Calculated properties

GeBi2Se2Te2 (space group Imm2); PET-OMAD-S (machine-learned potential); cell volume (14 atoms) 419.7 Å³; volume per atom 29.98 Å³
AgSb2F11 (space group I4/mcm); r2SCAN meta-GGA; cell volume (Z = 4) 875.8 Å³
Ta2CrN3 (space group P-62m); DFT (PBE); cell volume (6 atoms) 64.83 Å³; volume per atom 10.81 Å³
Sn2Co2Au (space group Pmma); MACE-MPA-0 (machine-learned potential); cell volume 167.3 Å³; number of formula units Z 2
CaBiO2Cl (space group P21/m); DFT (PBEsol); cell volume 193.8 Å³; number of atoms in the cell 10
MgCaPI (space group P-3m1); HSE06 hybrid DFT; cell volume 237.2 Å³; number of atoms in the cell 8; volume per atom 29.65 Å³
Ga3ScZn2O8 (space group R-3m); MACE-MPA-0 (machine-learned potential); cell volume (hexagonal axes, 42 atoms) 470.9 Å³; volume per atom 11.21 Å³
LiAg9 (space group P4/m); DFT (PBEsol); cell volume (Z = 1) 163.8 Å³
BiRhCo (space group I-4m2); r2SCAN+rVV10; cell volume 115.0 Å³; number of atoms in the cell 6
Zn3Ag2Mg (space group P6/mmm); HISS; cell volume (6 atoms) 105.4 Å³
Cr2RbK3O8 (space group P-3m1); DFT (PBE) (remark: doubtful); cell volume 278.1 Å³; number of formula units Z 1; volume per atom 19.86 Å³
trigonal BaSi2 (space group P-3m1); r2SCAN meta-GGA; cell volume 76.54 Å³; number of formula units Z 1
hexagonal close-packed Pd; optB86b-vdW; cell volume 29.91 Å³; number of atoms in the cell 2
Pt3Fe (space group I4/mmm); r2SCAN meta-GGA; cell volume (8 atoms) 117.7 Å³
InAlAu12Pd2 (space group Cmmm); DFT (PBEsol); cell volume 534.7 Å³; number of formula units Z 2
ZnBeSe2 (space group P3m1); MACE-MPA-0 (machine-learned potential); cell volume 82.84 Å³; number of atoms in the cell 4
Zr14NbAg2Hg2Sn (space group P42/m); r2SCAN+rVV10; cell volume 846.4 Å³; number of atoms in the cell 40; volume per atom 21.16 Å³
NiIrSi2 (space group Pmc21); PET-OMat-S (machine-learned potential); cell volume (8 atoms) 106.5 Å³
In3Sc2YN6 (space group P3m1); r2SCAN+rVV10; cell volume 149.2 Å³; number of formula units Z 1
CdHgSe2 (space group R3m); DFT-LDA; cell volume (hexagonal axes, 12 atoms) 333.1 Å³
ZrCaN2 (space group P4/nmm); r2SCAN meta-GGA; cell volume (Z = 2) 128.8 Å³
CdO (space group R3m); DFT (PBEsol); cell volume (hexagonal axes, Z = 12) 386.8 Å³
Ir2LaGeSi (space group I4mm); DFT (PBEsol); cell volume 177.5 Å³; number of atoms in the cell 10
Si2C3 (space group R3m); GFN1-xTB (tight binding); cell volume (hexagonal axes, Z = 6) 312.3 Å³; volume per atom 10.41 Å³
Sc2SiTe (space group R-3m); PET-MAD-S 1.6 (machine-learned potential); cell volume (hexagonal axes, 12 atoms) 277.7 Å³
B7PSb6 (space group I-4m2); SevenNet-0 (machine-learned potential); cell volume (28 atoms) 486.2 Å³; volume per atom 17.36 Å³
Mg4Si3GeN8 (space group P1); SevenNet-0+D3(BJ) (machine-learned potential); cell volume 173.9 Å³; number of formula units Z 1; volume per atom 10.87 Å³
GaTa3C (space group Cmcm); HSE06 hybrid DFT; cell volume 291.4 Å³; number of formula units Z 4
MnFe2O4 (space group Cmcm); r2SCAN+U+rVV10; cell volume (28 atoms) 280.3 Å³
Re3Nb4Ge (space group Im-3m); r2SCAN meta-GGA; cell volume (16 atoms) 260.5 Å³; volume per atom 16.28 Å³
LuYO3 (space group P3m1); DFT (PBE); cell volume (Z = 1) 65.63 Å³
Pd3Se4 (space group C2/m); DFT (PBEsol); cell volume (Z = 2) 264.8 Å³